First-principles data

r2SCAN + spin-orbit coupling gives AsGa2Sb [I-42d] (remark: The undoped crystal's own electrons and holes change the coefficient by 10 μV/K or more up to 10¹⁸ per cm³ at 900 K, and the second set's often at heavier doping and lower temperature too. Those values hang on the gap, and on giving electrons and holes the same relaxation time. r2SCAN usually makes a gap too narrow. HSE06 gives these bands a gap of 0.97 eV) a undoped Seebeck coefficient with scattering by density of states (300 K) of -922 μV/K, a undoped Seebeck coefficient with scattering by density of states (600 K) of -454 μV/K and a undoped Seebeck coefficient with scattering by density of states (900 K) of -310 μV/K.
r2SCAN + spin-orbit coupling predicts that AsMgPSn [I212121] has a undoped Seebeck coefficient with scattering by density of states (900 K) of -759 μV/K.
r2SCAN + spin-orbit coupling predicts that potassium copper phosphide (K3Cu3P2) [R-3m] (remark: The undoped crystal's own electrons and holes change the coefficient by 10 μV/K or more up to 10¹⁸ per cm³ at 900 K, and the second set's often at heavier doping and lower temperature too. Those values hang on the gap, and on giving electrons and holes the same relaxation time. r2SCAN usually makes a gap too narrow. HSE06 gives these bands a gap of 2.08 eV) has a undoped Seebeck coefficient with scattering by density of states (900 K) of -794 μV/K.
r2SCAN + spin-orbit coupling predicts that strontium silver scandium sulfide (SrAgScS3) [P21/m] (remark: The undoped crystal's own electrons and holes change the coefficient by 10 μV/K or more up to 10¹⁸ per cm³ at 900 K, and the second set's often at heavier doping and lower temperature too. Those values hang on the gap, and on giving electrons and holes the same relaxation time. r2SCAN usually makes a gap too narrow. HSE06 gives these bands a gap of 1.61 eV) has a undoped Seebeck coefficient with scattering by density of states (600 K) of -564 μV/K and a undoped Seebeck coefficient with scattering by density of states (900 K) of -402 μV/K.
r2SCAN + spin-orbit coupling predicts that lanthanum gold oxide (LaAuO) [P4/nmm] (remark: The undoped crystal's own electrons and holes change the coefficient by 10 μV/K or more up to 10¹⁹ per cm³ at 600 K and up to 10²⁰ at 900 K, and the second set's often at heavier doping and lower temperature too. Those values, of which some even have their sign reversed, hang on the gap, and on giving electrons and holes the same relaxation time. r2SCAN usually makes a gap too narrow. HSE06 gives these bands a gap of 0.34 eV) has a undoped Seebeck coefficient with scattering by density of states (300 K) of -207 μV/K, a undoped Seebeck coefficient with scattering by density of states (600 K) of -242 μV/K and a undoped Seebeck coefficient with scattering by density of states (900 K) of -240 μV/K.
HSE06 + spin-orbit coupling gives BiAuSeS [R3m] a undoped Seebeck coefficient with scattering by density of states (600 K) of -573 μV/K and a undoped Seebeck coefficient with scattering by density of states (900 K) of -376 μV/K.
HSE06 predicts that lithium praseodymium antimonide (Li3PrSb2) [P-3m1] has a undoped Seebeck coefficient with scattering by density of states (300 K) of 119 μV/K, a undoped Seebeck coefficient with scattering by density of states (600 K) of 89 μV/K and a undoped Seebeck coefficient with scattering by density of states (900 K) of 74 μV/K.
HSE06 + spin-orbit coupling predicts that O2Sb2Se3Sr2 [C2/m] has a undoped Seebeck coefficient with scattering by density of states (600 K) of 354 μV/K and a undoped Seebeck coefficient with scattering by density of states (900 K) of 289 μV/K.
r2SCAN + spin-orbit coupling gives indium iridium selenide (InIrSe3) [R-3] (remark: The undoped crystal's own electrons and holes change the coefficient by 10 μV/K or more up to 10¹⁸ per cm³ at 300 K, up to 10²⁰ at 600 K and up to 10²⁰ at 900 K, and the second set's often at heavier doping and lower temperature too. Those values, of which some even have their sign reversed, hang on the gap, and on giving electrons and holes the same relaxation time. r2SCAN usually makes a gap too narrow. HSE06 gives these bands a gap of 0.73 eV) a undoped Seebeck coefficient with scattering by density of states (300 K) of -420 μV/K, a undoped Seebeck coefficient with scattering by density of states (600 K) of -177 μV/K and a undoped Seebeck coefficient with scattering by density of states (900 K) of -110 μV/K.
HSE06 + spin-orbit coupling predicts that kravtsovite (Ag2PdS) has a undoped Seebeck coefficient with scattering by density of states (300 K) of 8 μV/K, a undoped Seebeck coefficient with scattering by density of states (600 K) of 12 μV/K and a undoped Seebeck coefficient with scattering by density of states (900 K) of 13 μV/K.
HSE06 + spin-orbit coupling gives silver magnesium tin sulfide (Ag2MgSnS4) [P-42m] a undoped Seebeck coefficient with scattering by density of states (900 K) of -865 μV/K.
r2SCAN + spin-orbit coupling predicts that LaPdP [P63/mmc] (remark: The undoped crystal's own electrons and holes change the coefficient by 10 μV/K or more up to 10²⁰ per cm³ at 300 K, up to 10²¹ at 600 K and up to 10²¹ at 900 K, and the second set's often at heavier doping and lower temperature too. Those values, of which some even have their sign reversed, hang on the overlap, and on giving electrons and holes the same relaxation time. r2SCAN can close a real gap. HSE06 gives these bands no gap) has a undoped Seebeck coefficient with scattering by density of states (300 K) of 26 μV/K, a undoped Seebeck coefficient with scattering by density of states (600 K) of 50 μV/K and a undoped Seebeck coefficient with scattering by density of states (900 K) of 60 μV/K.
HSE06 + spin-orbit coupling predicts that open-framework Si (Si24) [Cmcm] has a undoped Seebeck coefficient with scattering by density of states (600 K) of 513 μV/K and a undoped Seebeck coefficient with scattering by density of states (900 K) of 319 μV/K.
HSE06 + spin-orbit coupling predicts that AgHgSbSe2 [P21/m] has a undoped Seebeck coefficient with scattering by density of states (300 K) of 504 μV/K, a undoped Seebeck coefficient with scattering by density of states (600 K) of 284 μV/K and a undoped Seebeck coefficient with scattering by density of states (900 K) of 185 μV/K.
r2SCAN + spin-orbit coupling gives copper rhodium sulfide (CuRhS2) [R-3m] (remark: The undoped crystal's own electrons and holes change the coefficient by 10 μV/K or more up to 10¹⁸ per cm³ at 600 K and up to 10¹⁹ at 900 K, and the second set's often at heavier doping and lower temperature too. Those values, of which some even have their sign reversed, hang on the gap, and on giving electrons and holes the same relaxation time. r2SCAN usually makes a gap too narrow. HSE06 gives these bands a gap of 1.65 eV) a undoped Seebeck coefficient with scattering by density of states (600 K) of -725 μV/K and a undoped Seebeck coefficient with scattering by density of states (900 K) of -488 μV/K.
r2SCAN + spin-orbit coupling predicts that GeTe [Pnma] (remark: The undoped crystal's own electrons and holes change the coefficient by 10 μV/K or more up to 10¹⁹ per cm³ at 600 K and up to 10²⁰ at 900 K, and the second set's often at heavier doping and lower temperature too. Those values, of which some even have their sign reversed, hang on the gap, and on giving electrons and holes the same relaxation time. r2SCAN usually makes a gap too narrow. HSE06 gives these bands a gap of 0.48 eV) has a undoped Seebeck coefficient with scattering by density of states (300 K) of 79 μV/K, a undoped Seebeck coefficient with scattering by density of states (600 K) of -17 μV/K and a undoped Seebeck coefficient with scattering by density of states (900 K) of -56 μV/K.